We ran r2SCAN+rVV10 on amorphous B₀.₅₆Si₀.₂₃Ca₀.₂₁O₁.₅₁ (remark: a learned potential made the glass; the cells have voids) and found that its S_vib(300 K) is 1.76 k_B per atom and its zero-point vibrational energy is 111 meV/atom.

We ran r2SCAN+rVV10 on amorphous H-C-B-N (27 at.% C, 20 at.% B and 18 at.% N, balance H, 2.820 g/cm3) (remark: a learned potential made the glass; the glass is under strong stress) and found that its S_vib(300 K) is 0.439 k_B per atom and its zero-point vibrational energy is 225 meV/atom.

When amorphous 83TiO₂-17Bi₂O₃ (mol%) is calculated with r2SCAN+rVV10 (remark: a learned potential made the glass), the S_vib(300 K) is 2.44 k_B per atom and the zero-point vibrational energy is 67.8 meV/atom.

When amorphous Si95Zr5 oxynitride with 23% N is calculated with r2SCAN+rVV10 (remark: a learned potential made the glass), the S_vib(300 K) is 1.56 k_B per atom and the zero-point vibrational energy is 105 meV/atom.

When amorphous Si-H (19 at.% H, balance Si, 2.246 g/cm3) is calculated with r2SCAN+rVV10 (remark: a learned potential made the glass), the S_vib(300 K) is 2.16 k_B per atom and the zero-point vibrational energy is 87.2 meV/atom.

We ran r2SCAN+rVV10 on amorphous Ge17Sb8Te75 (remark: a learned potential made the glass) and found that its S_vib(300 K) is 5.93 k_B per atom and its zero-point vibrational energy is 18.3 meV/atom.

We ran r2SCAN+rVV10 on amorphous Ga₀.₀₈Ge₀.₁₄Te₀.₇₈ (remark: a learned potential made the glass) and found that its S_vib(300 K) is 5.81 k_B per atom and its zero-point vibrational energy is 19.3 meV/atom.

We ran r2SCAN meta-GGA on amorphous Co₀.₅₆Zr₀.₁₅Si₀.₁₆B₀.₁₃ (remark: a learned potential made the glass) and found that its S_vib(300 K) is 3.08 k_B per atom and its zero-point vibrational energy is 47.6 meV/atom.

When amorphous silicon boron calcium oxynitride (B/(Si+B+Ca) = 0.06, Ca/(Si+B+Ca) = 0.06, N/(N+O) = 0.68) is calculated with r2SCAN+rVV10 (remark: a learned potential made the glass), the S_vib(300 K) is 1.35 k_B per atom and the zero-point vibrational energy is 109 meV/atom.

When amorphous Si₀.₂₃As₀.₁₁Te₀.₀₈Se₀.₅₈ is calculated with r2SCAN+rVV10 (remark: a learned potential made the glass), the S_vib(300 K) is 4.53 k_B per atom and the zero-point vibrational energy is 35.0 meV/atom.

We ran r2SCAN+rVV10 on amorphous Al63Si37 oxynitride with 11% N (remark: a learned potential made the glass) and found that its S_vib(300 K) is 1.56 k_B per atom and its zero-point vibrational energy is 97.2 meV/atom.

When amorphous Ge₀.₂₇Te₀.₂₃Se₀.₅ is calculated with r2SCAN+rVV10 (remark: a learned potential made the glass), the S_vib(300 K) is 5.10 k_B per atom and the zero-point vibrational energy is 25.9 meV/atom.

When amorphous In₀.₆₆Hf₀.₂₈Zn₀.₀₆O₁.₆₁ is calculated with r2SCAN+rVV10 (remark: a learned potential made the glass), the S_vib(300 K) is 2.67 k_B per atom and the zero-point vibrational energy is 61.6 meV/atom.

We ran r2SCAN+rVV10 on amorphous Zn52Si30W18 oxide (remark: a learned potential made the glass) and found that its S_vib(300 K) is 2.42 k_B per atom and its zero-point vibrational energy is 78.2 meV/atom.

When amorphous Sn71Ge15Ga14 oxide is calculated with r2SCAN+rVV10 (remark: a learned potential made the glass), the S_vib(300 K) is 2.33 k_B per atom and the zero-point vibrational energy is 70.8 meV/atom.

We ran r2SCAN meta-GGA on amorphous Fe49Co27B14Al10 (remark: a learned potential made the glass; some cells are partly ordered) and found that its S_vib(300 K) is 3.08 k_B per atom and its zero-point vibrational energy is 46.4 meV/atom.